Computed values

Cu2AlBS4 [I-4], holes
functional: HSE06 + spin-orbit coupling
S (600 K, doping 1e+18 cm⁻³): 740 μV/K
S (600 K, doping 1e+19 cm⁻³): 542 μV/K
S (600 K, doping 1e+20 cm⁻³): 349 μV/K
S (600 K, doping 1e+21 cm⁻³): 178 μV/K

SrZn2WN4 [I-42m], holes
functional: r²SCAN + spin-orbit coupling
S (600 K, doping 1e+18 cm⁻³): 750 μV/K
S (600 K, doping 1e+19 cm⁻³): 552 μV/K
S (600 K, doping 1e+20 cm⁻³): 358 μV/K
S (600 K, doping 1e+21 cm⁻³): 194 μV/K

SbOF3 [P-1], holes
functional: HSE06 + spin-orbit coupling
remark: The holes are so heavy that they may hop rather than move in bands, which the calculation assumes
S (600 K, doping 1e+18 cm⁻³): 802 μV/K
S (600 K, doping 1e+19 cm⁻³): 604 μV/K
S (600 K, doping 1e+20 cm⁻³): 405 μV/K
S (600 K, doping 1e+21 cm⁻³): 207 μV/K

barium indium gallium oxide (Ba2InGaO5) [Imma], holes
functional: HSE06 + spin-orbit coupling
S (600 K, doping 1e+18 cm⁻³): 586 μV/K
S (600 K, doping 1e+19 cm⁻³): 388 μV/K
S (600 K, doping 1e+20 cm⁻³): 191 μV/K
S (600 K, doping 1e+21 cm⁻³): 32 μV/K

yttrium aluminum oxide (Y4Al2O9) [P2_1/c], holes
functional: HSE06 + spin-orbit coupling
remark: The holes are so heavy that they may hop rather than move in bands, which the calculation assumes
S (600 K, doping 1e+18 cm⁻³): 828 μV/K
S (600 K, doping 1e+19 cm⁻³): 630 μV/K
S (600 K, doping 1e+20 cm⁻³): 431 μV/K
S (600 K, doping 1e+21 cm⁻³): 233 μV/K

MgH4C4O6 [C2/c], holes
functional: HSE06 + spin-orbit coupling
remark: The holes are so heavy that they may hop rather than move in bands, which the calculation assumes
S (600 K, doping 1e+18 cm⁻³): 781 μV/K
S (600 K, doping 1e+19 cm⁻³): 583 μV/K
S (600 K, doping 1e+20 cm⁻³): 384 μV/K
S (600 K, doping 1e+21 cm⁻³): 183 μV/K

Ba2AlSbO6 [Fm-3m], conduction electrons
functional: r²SCAN + spin-orbit coupling
S (600 K, doping 1e+18 cm⁻³): -421 μV/K
S (600 K, doping 1e+19 cm⁻³): -229 μV/K
S (600 K, doping 1e+20 cm⁻³): -79 μV/K

SrHfTeO6 [P-31c], conduction electrons
functional: r²SCAN + spin-orbit coupling
S (600 K, doping 1e+18 cm⁻³): -560 μV/K
S (600 K, doping 1e+19 cm⁻³): -363 μV/K
S (600 K, doping 1e+20 cm⁻³): -184 μV/K
S (600 K, doping 1e+21 cm⁻³): -62 μV/K

cesium telluride (Cs2Te5) [Cmcm], conduction electrons
functional: r²SCAN + spin-orbit coupling
remark: The undoped crystal's own electrons and holes change the coefficient by 10 μV/K or more up to 10¹⁸ per cm³ at 600 K and up to 10¹⁹ at 900 K, and the second set's often at heavier doping and lower temperature too. Those values hang on the gap, and on giving electrons and holes the same relaxation time. r2SCAN usually makes a gap too narrow. HSE06 gives these bands a gap of 0.83 eV
S (600 K, doping 1e+18 cm⁻³): -473 μV/K
S (600 K, doping 1e+19 cm⁻³): -369 μV/K
S (600 K, doping 1e+20 cm⁻³): -191 μV/K
S (600 K, doping 1e+21 cm⁻³): -70 μV/K

yttrium tin fluoride (YSnF7) [P2_1/c], holes
functional: HSE06 + spin-orbit coupling
remark: The holes are so heavy that they may hop rather than move in bands, which the calculation assumes
S (600 K, doping 1e+18 cm⁻³): 819 μV/K
S (600 K, doping 1e+19 cm⁻³): 621 μV/K
S (600 K, doping 1e+20 cm⁻³): 422 μV/K
S (600 K, doping 1e+21 cm⁻³): 224 μV/K

BaAgP [P63/mmc], holes
functional: r²SCAN + spin-orbit coupling
remark: The undoped crystal's own electrons and holes change the coefficient by 10 μV/K or more up to 10¹⁸ per cm³ at 600 K and up to 10¹⁹ at 900 K, and the second set's often at heavier doping and lower temperature too. Those values hang on the gap, and on giving electrons and holes the same relaxation time. r2SCAN usually makes a gap too narrow. HSE06 gives these bands a gap of 0.74 eV
S (600 K, doping 1e+18 cm⁻³): 298 μV/K
S (600 K, doping 1e+19 cm⁻³): 284 μV/K
S (600 K, doping 1e+20 cm⁻³): 119 μV/K

ordered Sr2.5Ca0.5AlO4F [Fmm2], holes
functional: HSE06 + spin-orbit coupling
S (600 K, doping 1e+18 cm⁻³): 745 μV/K
S (600 K, doping 1e+19 cm⁻³): 547 μV/K
S (600 K, doping 1e+20 cm⁻³): 350 μV/K
S (600 K, doping 1e+21 cm⁻³): 158 μV/K

ThB2O5 [C2/c], holes
functional: r²SCAN + spin-orbit coupling
S (600 K, doping 1e+18 cm⁻³): 771 μV/K
S (600 K, doping 1e+19 cm⁻³): 573 μV/K
S (600 K, doping 1e+20 cm⁻³): 375 μV/K
S (600 K, doping 1e+21 cm⁻³): 180 μV/K

Ge3AsP2 [C2/m], electrons
functional: HSE06 + spin-orbit coupling
S (600 K, doping 1e+18 cm⁻³): -634 μV/K
S (600 K, doping 1e+19 cm⁻³): -439 μV/K
S (600 K, doping 1e+20 cm⁻³): -261 μV/K

K-Mg-Bi compound KMgBi [P4/nmm], holes
functional: HSE06 + spin-orbit coupling
S (600 K, doping 1e+18 cm⁻³): 450 μV/K
S (600 K, doping 1e+19 cm⁻³): 312 μV/K
S (600 K, doping 1e+20 cm⁻³): 129 μV/K
S (600 K, doping 1e+21 cm⁻³): 59 μV/K

Ba2ZnSbP [P2_1/m], conduction electrons
functional: r²SCAN + spin-orbit coupling
remark: The undoped crystal's own electrons and holes change the coefficient by 10 μV/K or more up to 10¹⁸ per cm³ at 600 K and up to 10¹⁹ at 900 K, and the second set's often at heavier doping and lower temperature too. Those values, of which some even have their sign reversed, hang on the gap, and on giving electrons and holes the same relaxation time. r2SCAN usually makes a gap too narrow. HSE06 gives these bands a gap of 0.92 eV
S (600 K, doping 1e+18 cm⁻³): -591 μV/K
S (600 K, doping 1e+19 cm⁻³): -463 μV/K
S (600 K, doping 1e+20 cm⁻³): -269 μV/K
S (600 K, doping 1e+21 cm⁻³): -95 μV/K

RbSr(CO3)F [P-6m2], electrons
functional: r²SCAN + spin-orbit coupling
S (600 K, doping 1e+18 cm⁻³): -512 μV/K
S (600 K, doping 1e+19 cm⁻³): -316 μV/K
S (600 K, doping 1e+20 cm⁻³): -137 μV/K

SbSe2 [C2/m], holes
functional: HSE06 + spin-orbit coupling
S (600 K, doping 1e+18 cm⁻³): 701 μV/K
S (600 K, doping 1e+19 cm⁻³): 502 μV/K
S (600 K, doping 1e+20 cm⁻³): 305 μV/K
S (600 K, doping 1e+21 cm⁻³): 116 μV/K

orthorhombic LaRhO3, conduction electrons
functional: r²SCAN + spin-orbit coupling
remark: The undoped crystal's own electrons and holes change the coefficient by 10 μV/K or more up to 10¹⁸ per cm³ at 600 K and up to 10¹⁹ at 900 K, and the second set's often at heavier doping and lower temperature too. Those values hang on the gap, and on giving electrons and holes the same relaxation time. r2SCAN usually makes a gap too narrow. HSE06 gives these bands a gap of 2.12 eV
S (600 K, doping 1e+18 cm⁻³): -772 μV/K
S (600 K, doping 1e+19 cm⁻³): -610 μV/K
S (600 K, doping 1e+20 cm⁻³): -412 μV/K
S (600 K, doping 1e+21 cm⁻³): -220 μV/K

Yb-Mg-Sn compound YbMgSn [P-62m], conduction electrons
functional: r²SCAN + spin-orbit coupling
remark: The undoped crystal's own electrons and holes change the coefficient by 10 μV/K or more up to 10²⁰ per cm³ at 300 K, up to 10²¹ at 600 K and up to 10²¹ at 900 K, and the second set's often at heavier doping and lower temperature too. Those values hang on the overlap, and on giving electrons and holes the same relaxation time. r2SCAN can close a real gap
S (600 K, doping 1e+18 cm⁻³): -114 μV/K
S (600 K, doping 1e+19 cm⁻³): -114 μV/K
S (600 K, doping 1e+20 cm⁻³): -112 μV/K
S (600 K, doping 1e+21 cm⁻³): -96 μV/K

ordered InAs0.75P0.25 [P-43m], holes
functional: HSE06 + spin-orbit coupling
S (600 K, doping 1e+18 cm⁻³): 549 μV/K
S (600 K, doping 1e+19 cm⁻³): 360 μV/K
S (600 K, doping 1e+20 cm⁻³): 184 μV/K
S (600 K, doping 1e+21 cm⁻³): 75 μV/K

CaMgIn4S8 [R3m], electrons
functional: HSE06 + spin-orbit coupling
S (600 K, doping 1e+18 cm⁻³): -342 μV/K
S (600 K, doping 1e+19 cm⁻³): -161 μV/K
S (600 K, doping 1e+20 cm⁻³): -49 μV/K

BaZrF6 [Cmme], electrons
functional: r²SCAN + spin-orbit coupling
remark: The electrons are so heavy that they may hop rather than move in bands, which the calculation assumes
S (600 K, doping 1e+18 cm⁻³): -812 μV/K
S (600 K, doping 1e+19 cm⁻³): -613 μV/K
S (600 K, doping 1e+20 cm⁻³): -415 μV/K
S (600 K, doping 1e+21 cm⁻³): -215 μV/K

rhombohedral perovskite HgTiO3 [R-3c], conduction electrons
functional: HSE06 + spin-orbit coupling
S (600 K, doping 1e+18 cm⁻³): -486 μV/K
S (600 K, doping 1e+19 cm⁻³): -291 μV/K
S (600 K, doping 1e+20 cm⁻³): -120 μV/K
S (600 K, doping 1e+21 cm⁻³): -63 μV/K